Calculated properties

With r2SCAN, we obtain for U<sub>2</sub>Co<sub>3</sub>Si (P6<sub>3</sub>/mmc) an average interband ε<sub>2</sub> from 800 to 2500 nm of 46.5, a spectrally averaged (700–1350 nm) volume-normalised absorption of a small nanosphere in water of 2.7 μm² per μm³ and a spectrally averaged (400–700 nm) volume-normalised absorption of a small nanosphere in water of 9.4 μm² per μm³. Calculations on Sr<sub>2</sub>ZnIn<sub>3</sub> (Cm) with r2SCAN yield an average interband ε<sub>2</sub> from 800 to 2500 nm of 22.9, a spectrally averaged (700–1350 nm) volume-normalised absorption of a small nanosphere in water of 4.4 μm² per μm³ and a spectrally averaged (400–700 nm) volume-normalised absorption of a small nanosphere in water of 13.0 μm² per μm³.